Calculations on Hf3Si2 (P4/mbm) with r²SCAN yield a λ_ep of 0.40, a relative contribution of the three lowest phonon branches to λ of 20 %, a superconducting transition temperature of 0.34 K, an anisotropic T_c of 0.45 K, a superconducting transition temperature from the McMillan formula of 0.39 K and an Allen-Dynes superconducting critical temperature of 0.40 K.

Calculations on BaMo4O8(PO4)2 (I-42m) with r2SCAN+U yield a P–O nearest-neighbor distance of 1.54 Å, a Mo–O nearest-neighbor distance of 1.69 Å and a Ba–O nearest-neighbor distance of 2.89 Å.

With r2SCAN+rVV10 shifted to the HSE06 gap, we obtain for C2H7ClN4S (P21/c) a RI (long-wavelength limit) of 1.79, a high-frequency dielectric constant of 3.20, an index of refraction at 589 nm of 1.84, a Δn (long-wavelength limit) of 0.161, a birefringence (λ = 589 nm) of 0.178 and an Abbe number of 23.

Calculations on CsSe3 (P-1) with GGA-PBEsol yield an atomic volume of 33.8 Å3/atom.